First-principles data

Calculations on BaB2Se4 (space group Cc) with PBE yield a net magnetic moment of 0.00 μB/formula unit.
Calculations on LiSc2O3 (space group P63/mmc) with r2SCAN (remark: the magnetic order is undecided) yield a net magnetic moment of 0.00 μB per formula unit.
Calculations on Mn2Co2SiGe (space group P-6m2) with HSE06 (remark: another spin order may be lower) yield a net moment per formula unit of 8.82 μB.
With r2SCAN+rVV10, we obtain for Ga3AlAs4 (space group P63mc, #186) a magnetic moment of 0.00 μB/formula unit.